Computed values

## FeSi-type ruthenium monosilicide in P213, +1% [110] uniaxial strain
PET-MAD-S 1.6 (machine-learned potential) results
lowest zone-centre optic mode frequency (negative when imaginary): 136.4 cm^-1

## Sr2Ag3Ga2 in Cmcm
r2SCAN results
electric field gradient Vzz at Ga: 4.65 ×10²¹ V/m²
asymmetry parameter η of the Ga EFG tensor: 0.90
magnitude of e²qQ/h at the Ga site: 19.2 MHz
highest pure quadrupole resonance frequency of gallium: 10.8 MHz

## gamma-phosphorus(V) nitride in Imm2, -2% [100] uniaxial strain
HSE06 results
calculated smallest direct gap: 4.901 eV

## Li2Cu3Ni3 in Fmmm
TM results
remark: doubtful: the cell and its end members may not have kept one structure
energy relative to the composition-weighted average of LiCu3 and LiNi3 in their Pm-3m forms: 15.26 meV/atom

## GaAl5N4P2 in P3m1, neutral Ga interstitial, 36-atom cell, from the pure elements
vdW-DF3-opt2 results
remark: doubtful: it includes the strain energy of another functional's geometry
formation energy: 3.5 eV

## C17H15NO4 in P1
r2SCAN+rVV10 results
elastic constant C44: 5.5 GPa
elastic constant C55: 8.3 GPa
elastic constant C66: 6.1 GPa
elastic constant C14: -1.2 GPa
elastic constant C15: -2.3 GPa
elastic constant C16: -3.2 GPa

## FeAgZn2 in R-3m
r2SCAN results
plasma frequency: 4.51 eV
root-mean-square Fermi velocity: 5.33 ×10⁵ m/s
ρλ: 14.5 ×10⁻¹⁶ Ω m²
minimum plasma frequency: 2.86 eV
ωp,max: 5.14 eV
figure of merit ρλ along the optimal transport axis: 11.3 ×10⁻¹⁶ Ω m²

## Ti2Se3 in P21/m
r2SCAN results
mean net atomic charge of Ti from Bader analysis: 1.57 e
mean net atomic charge of Se from Bader analysis: -1.05 e

## Cd2Sn2Sb3As in C2, start: HSE06
GW (G₀W₀@HSE06) results
calculated Eg: 0.1 eV

## Co2AlSi2 in P-3m1, +2% biaxial strain parallel to (0001)
LDA results
calculated Eg: 0.0 eV

## MnRhAl2 in P4/mmm
r2SCAN results
Mn 3d partial density of states at the Fermi level per eV per Mn atom: 0.67
Rh 4d partial density of states at the Fermi level per eV per Rh atom: 0.30
Al 3p partial density of states at the Fermi level per eV per Al atom: 0.14

## CuRh(SO4)2 in C2/m
HSE06 results
cell volume per atom: 13 Å3/atom

## ScZrRuZn in F-43m
r2SCAN results
electron occupation of the 3d subshell per scandium atom: 1.9
occupied Sc 3d band centre relative to EF: -2.06 eV
electron occupation of the 4d subshell per zirconium atom: 3.2
occupied Zr 4d band centre relative to EF: -2.18 eV
electron occupation of the 4d subshell per ruthenium atom: 7.5
occupied Ru 4d band centre relative to EF: -2.35 eV

## CsMgAgS2 in Cmme, +3% equibiaxial strain in (010), other strain components zero
AM05 results
elastic strain energy: 7.925 meV/atom
average in-plane stress (tensile positive): 1.435 GPa

## molybdenite (moly disulfide) in P63/mmc, F_S-C_S complex
HSE06 results
total magnetic moment in charge state 0: 1 Bohr magnetons
total magnetic moment in charge state -1: 0 Bohr magnetons
total magnetic moment in charge state -2: 1 Bohr magnetons

## praseodymium monosilicide in Pnma, (010) slab
r2SCAN results
vacuum work function: 3.1 eV